| Compound | Symmetry | Case | Theory | Remark | Formation energy with the Fermi level at midgap [eV] |
|---|---|---|---|---|---|
| Ag₃NbS₄ | P4̄3m | antisite silver on the niobium sublattice (Ag_Nb), in the growth that favours it most | r2SCAN+rVV10 with HSE06 band edges | further charges may be stable | 2.59 |